[DFT-r2SCAN] orthorhombic AgCa2Sr (space group Pnma): magnetisation = 0.037 T, spin polarisation at Fermi level = 16 %